Calculated properties

| compound | space group | functional | remark | result | observed |
|---|---|---|---|---|---|
| TaIr2RuSi2 | I4mm | DFT (r2SCAN) | - | ρ_calc 14.62 g/cm3; mean nearest-neighbour (NN) spacing 2.533 Å; lattice parameter a 4.062 Å; lattice parameter c 19.89 Å; mean separation ⟨d⟩ between ruthenium and its 13 closest neighbors 2.710 Å; mean separation ⟨d⟩ between iridium and its 13 closest neighbors 2.737 Å | - |
| LiInS2 | Pna21 | r2SCAN+rVV10 | - | ρ_calc 3.43 g/cm3; energy relative to competing phases -48 meV per atom; cohesive energy of the solid 3.72 eV per atom | density 3.54 g/cm³ (orthorhombic) |
| SrLuCuS3 | Cmcm | DFT (r2SCAN) | - | ρ_calc 5.54 g/cm3; energy relative to competing phases -46 meV per atom; cohesive energy of the solid 5.05 eV per atom | - |
| amorphous In2O3-GeO2 (45 mol% GeO2, balance In2O3) | - | r2SCAN+rVV10 | a learned potential made the glass | volumetric mass density 6.214 g/cm3; modulus of elasticity 98.6 GPa; average number of nearest neighbors per cation 5.40; average bond length 2.075 Å; formation energy -1.78 eV per atom | - |
| amorphous SiO2-ZrO2-MgO (16 mol% ZrO2 and 9 mol% MgO, balance SiO2) | - | r2SCAN+rVV10 | a learned potential made the glass | volumetric mass density 2.745 g/cm3; modulus of elasticity 70.682 GPa; average number of nearest neighbors per cation 4.298; average bond length 1.753 Å; formation energy -3.046 eV per atom | - |
| NdNiRuGe2 | P4/nmm | DFT (r2SCAN) | - | ρ_calc 8.64 g/cm3; energy relative to competing phases 21 meV per atom; DOS at the Fermi level 0.59 per eV per atom | - |
| ZnFe2S4 | Ama2 | DFT (r2SCAN) | - | ρ_calc 3.48 g/cm3; energy relative to competing phases 82 meV per atom; cohesive energy of the solid 3.82 eV per atom | - |
| InNbO4 | Cmcm | DFT (r2SCAN) | - | ρ_calc 5.089 g/cm3; mean nearest-neighbour (NN) spacing 1.889 Å; lattice parameter a 6.006 Å; cell length b 8.877 Å; lattice parameter c 6.652 Å; avg. NN distance at the In site (6 neighbors) 2.171 Å | - |
| ZrAu2 | I4/mmm | DFT (r2SCAN) | elastically unstable | ρ_calc 14.3 g/cm3 | - |
| amorphous ZnO-SnO2-Ga2O3 (30.1 mol% SnO2 and 3.6 mol% Ga2O3, balance ZnO) | - | r2SCAN+rVV10 | a learned potential made the glass | density d 5.98 g/cm3 | - |
| Fe50Co26P19Ga5 glass | - | DFT (r2SCAN) | a learned potential made the glass | volumetric mass density 7.490 g/cm3; average CN 12.085; average bond length 2.546 Å; formation energy -0.128 eV per atom | - |
| Rb4ThSe8 | I-4 | r2SCAN+rVV10 | - | ρ_calc 3.96 g/cm3; energy relative to competing phases 77 meV per atom; cohesive energy of the solid 3.56 eV per atom | - |
| amorphous Se69Te24In7 | - | r2SCAN+rVV10 | a learned potential made the glass | volumetric mass density 4.886 g/cm3; modulus of elasticity 16.736 GPa; average CN 2.386; average bond length 2.566 Å; formation energy -0.011 eV per atom | - |
| Ba3Ta2O7 | I4/mmm | DFT (r2SCAN) | - | ρ_calc 8.15 g/cm3; energy relative to competing phases 43 meV per atom; cohesive energy of the solid 6.56 eV per atom; DOS at the Fermi level 0.23 per eV per atom | - |
| Ac3O4 | I-43d | DFT (r2SCAN) | - | ρ_calc 10.29 g/cm3; energy relative to competing phases 274 meV per atom; cohesive energy of the solid 6.29 eV per atom; DOS at the Fermi level 0.63 per eV per atom | - |
| amorphous Si0.78La0.16B0.06O0.87N0.68 | - | r2SCAN+rVV10 | a learned potential made the glass | volumetric mass density 3.415 g/cm3; modulus of elasticity 117.887 GPa; average number of nearest neighbors per cation 4.361; average bond length 1.890 Å; formation energy -2.166 eV per atom | - |
| Mn3Pt5 | Cmmm | DFT (r2SCAN) | - | ρ_calc 15.94 g/cm3; energy relative to competing phases -4 meV per atom; cohesive energy of the solid 5.40 eV per atom; DOS at the Fermi level 0.43 per eV per atom | - |
| Cu3ZrO4 | P1 | DFT (r2SCAN) | - | ρ_calc 6.21 g/cm3; energy relative to competing phases 64 meV per atom; cohesive energy of the solid 5.32 eV per atom; DOS at the Fermi level 0.05 per eV per atom | - |
| Hf7TcO16 | Fm-3m | r2SCAN0 | - | ρ_calc 10.57 g/cm3; energy relative to competing phases 131 meV per atom | - |
| TaAu4 | I4/m | DFT (r2SCAN) | - | ρ_calc 18.60 g/cm3; energy relative to competing phases 85 meV per atom; cohesive energy of the solid 4.31 eV per atom; DOS at the Fermi level 0.65 per eV per atom | - |
| Tl4CsH5 | R-3m | DFT (r2SCAN) | - | ρ_calc 7.956 g/cm3; mean nearest-neighbour (NN) spacing 2.509 Å; lattice parameter a 3.768 Å; lattice parameter c 48.65 Å; avg. NN distance at the Tl site (6 neighbors) 2.721 Å | - |
| GeVSe4 | P2/m | r2SCAN+rVV10 | - | ρ_calc 5.48 g/cm3 | - |
| CdTe | P42/mnm | r2SCAN+rVV10 | - | ρ_calc 5.47 g/cm3 | CdTe (F-43m): density 5.85 g/cm³ (300 K) |
| amorphous Si38Al37Ca25 oxide | - | r2SCAN+rVV10 | a learned potential made the glass | volumetric mass density 2.711 g/cm3; modulus of elasticity 82.017 GPa; average number of nearest neighbors per cation 4.590; average bond length 1.938 Å; formation energy -3.182 eV per atom | - |